Simulation summary

compound; symmetry; system; measured; method; remark; result
AlSb; Cmcm; -; AlSb (zincblende, F-43m): band gap = 1.6 eV (0 K); HSE06; -; theoretical bandgap energy 0.00 eV
parsonsite (Pb2UO2(PO4)2); -; -; -; r²SCAN; -; "√⟨u_a²⟩ of Pb at 298 K 0.113 Å; b-axis RMS displacement of Pb at 298 K 0.116 Å; √⟨u_c²⟩ of Pb at 298 K 0.122 Å; √⟨u_a²⟩ of U at 298 K 0.073 Å; b-axis RMS displacement of U at 298 K 0.095 Å; √⟨u_c²⟩ of U at 298 K 0.084 Å"
Cu3 Rh2 Y1; P6/mmm; -; -; r²SCAN; -; "ε′(633 nm) -4.4; imaginary dielectric function ε_2(633 nm) 21"
As2 O6 Tl1; P-31m; -; -; r²SCAN; -; "mean Bader atomic volume of thallium 23.7 Å3; mean Bader atomic volume of arsenic 5.9 Å3; mean Bader atomic volume of oxygen 13.0 Å3"
Se1 Te3 V2; C2/m; -; -; r2SCAN+rVV10; -; "main component V_zz of the EFG tensor at Se -3.99 ×10²¹ V/m²; Se quadrupolar asymmetry parameter η_Q 0.29"
perovskite LuGaO3; Pnma; (100) facet, 11.0 Å film; -; r²SCAN; -; VBM depth below vacuum 6.49 eV
Bi1 In3 Te2; I4/mmm; -; -; RPBE; on (110); "RPBE electric double-layer capacitance 14.4 μF/cm²; PZC (RPBE) -0.54 V"
SrCuNpS3; Cmcm; -; -; r²SCAN; -; volume per atom 22.8 Å^3/atom
Al3 La4 Si1; Pmm2; -; -; r²SCAN; -; "La 5d projected DOS at the Fermi level (states/eV per La atom) 0.86; La 4f projected DOS at the Fermi level (states/eV per La atom) 0.059; Al 3p projected DOS at the Fermi level (states/eV per Al atom) 0.44; Si 3p projected DOS at the Fermi level (states/eV per Si atom) 0.14"
monoclinic gallium sesquioxide; -; lithium-zinc pair (Li_Ga–Zn_Ga); -; HSE06; -; "binding energy of the complex (Li_Ga⁺ + Zn_Ga⁻ ⇌ (Li_Ga–Zn_Ga)⁰, energy cost of separating the pair) 0.94 eV; binding energy of the complex (Li_Ga⁰ + Zn_Ga⁻ ⇌ (Li_Ga–Zn_Ga)⁻, energy cost of separating the pair) 0.37 eV; binding energy of the complex (Li_Ga⁻ + Zn_Ga⁻ ⇌ (Li_Ga–Zn_Ga)²⁻, energy cost of separating the pair) -0.13 eV; binding energy of the complex (Li_Ga²⁻ + Zn_Ga⁻ ⇌ (Li_Ga–Zn_Ga)³⁻, energy cost of separating the pair) -0.81 eV"
SrN2; I4/mmm; -; -; r²SCAN; -; "dip position in the reflection spectrum 540 nm; reflectance at the dip minimum 41 %"
Rh1 Sn1 Zr1; P-62m; -; -; r²SCAN; -; "avg. Bader charge (Zr) 1.63 e; avg. Bader charge (Rh) -1.50 e; avg. Bader charge (Sn) -0.12 e"
Al1 V5 W2; I4/mmm; -; -; r²SCAN; -; "main component V_zz of the EFG tensor at W 10.4 ×10²¹ V/m²; W quadrupolar asymmetry parameter η_Q 0.38; main component V_zz of the EFG tensor at Al -0.08 ×10²¹ V/m²; Al quadrupolar asymmetry parameter η_Q 0.00; Al NQCC (absolute value) 0.288 MHz; highest nuclear quadrupole resonance frequency of aluminum 0.086 MHz"
Pb3 S1 Se2; C2/m; -; -; GGA-PBEsol; -; volume per atom 27.5 Å^3/atom
Al2 P4 Sr3; C2/c; phosphorus antisite on the aluminum site; -; r2SCAN with HSE06 band edges; further charges may be stable; "zero-phonon line for electron capture in charge state +2 1.15 eV; reorganization energy for electron capture by the q = +2 defect 0.48 eV; ⟨ħω⟩ (e⁻ capture, initial q = +2) 26 meV; lower bound on the HR factor for electron capture at charge +2 18.6; classical electron capture barrier ΔE_b (initial charge +2) 0.24 eV; PL peak position for radiative electron capture by the +2 charge state 0.67 eV"
Eu1 Ir2 Si2; I4/mmm; -; -; RPBE; -; heat of formation -0.94 eV/atom
Ca3 Sn1 Te4; P4/mmm; holes; -; r2SCAN + spin-orbit coupling; The undoped crystal's own electrons and holes change the coefficient by 10 μV/K or more up to 10¹⁸ per cm³ at 900 K, and the second set's often at heavier doping and lower temperature too. Those values hang on the gap, and on giving electrons and holes the same relaxation time. r2SCAN usually makes a gap too narrow. HSE06 gives these bands a gap of 0.86 eV; "Seebeck coefficient at 900 K and a carrier concentration of 1e+18 cm⁻³ 291 μV/K; Seebeck coefficient at 900 K and a carrier concentration of 1e+19 cm⁻³ 293 μV/K; Seebeck coefficient at 900 K and a carrier concentration of 1e+20 cm⁻³ 119 μV/K"
Ge4 In1 La2 Pd3; P-4m2; -; -; r²SCAN; -; "Drude plasma energy ħΩ_p 4.19 eV; root-mean-square Fermi velocity 6.39 ×10⁵ m/s; ρ_0λ product 18.9 ×10⁻¹⁶ Ω m²; smallest intraband plasma frequency 2.43 eV; max. plasma freq. 4.83 eV; ρλ product along the best axis 14.7 ×10⁻¹⁶ Ω m²"
Li4BaSrCaSi2N6; C2; -; -; r²SCAN; -; volume per atom 12.2 Å^3/atom
Hg5 Mg3 S8; R3m; -; -; GGA-PBEsol; doubtful: the gap is so narrow that the bands may be inverted; electron effective mass m* 0.05 m0
Dy1 S6 Sb2 Tl3; C2/m; -; -; r2SCAN+rVV10; 4f levels left out; "distance to the convex hull 26 meV atom⁻¹; ρ 6.56 g/cm3; SOC-corrected formation energy -0.798 eV/atom"
C10H6O6; C2/c; -; -; r2SCAN+rVV10; -; theoretical minimum direct energy gap 2.52 eV
type-I clathrate elemental silicon; -; -; Si (Fd-3m): bulk modulus = 99 GPa (experimental reference value); r²SCAN; -; compression modulus 82 GPa
Rb3 S6 Tl2 U1; C2/m; -; -; r2SCAN+rVV10; -; "avg. Bader charge (Rb) 0.80 e; avg. Bader charge (Tl) 0.69 e; avg. Bader charge (U) 2.19 e; avg. Bader charge (S) -1.00 e"
La2 N1 Sn1; Cccm; -; -; r2SCAN+rVV10; -; "CIELAB lightness L* 67; a* value 0.00; b* coordinate in CIELAB colour space 4; CIE 1976 a,b chroma 4"
C8H16Mn3N6O16; P-1; (011) facet, top layer H, then H, OH, OH, OH, ONH, CO and C3H; -; r2SCAN+U+rVV10; -; surface relaxation Δz of the outer H atoms (relative to the slab center, outward positive) 0.15 Å
Ag2 Au2 Ba1 Ca1; P-3m1; at 8 GPa; -; SevenNet-l3i5 (machine-learned potential); -; volume per atom 23.2 Å^3/atom
Ba4 Ca1 O15 Ti5; P4/mmm; -; -; r²SCAN; has imaginary modes; "electronic dielectric constant 5.95; refractive index 2.44; birefringence 0.003; R (below E_g) 0.175; electronic contribution to the polarizability 46.4 Å³ per formula unit; highest longitudinal-optic (LO) polar mode frequency 872 1/cm"
Cd1 Pd5 Se1; P4/mmm; -; -; r²SCAN; -; product of resistivity and electron mean free path along the least favourable axis 24.7 ×10⁻¹⁶ Ω m²
ZnAl2O4 spinel; Fd-3m; Al vacancy; -; r2SCAN with HSE06 band edges; -; "charge-state transition level (2-/3-) referenced to the VBM 2.97 eV; charge-state transition level (2-/3-) under the CBM 3.01 eV"
K8Ba4Y4Se11SI3Br; P21/m; -; -; r²SCAN; -; "shear elastic modulus 17 GPa; Young's modulus 41 GPa"
I5 K4 Na1; R-3m; -; -; r2SCAN+rVV10; -; "shear elastic modulus 7.5 GPa; Young's modulus 19.3 GPa; Poisson's ratio (μ) 0.28; ρ 3.31 g/cm3; bulk modulus of elasticity 14.8 GPa; A^U 2.3"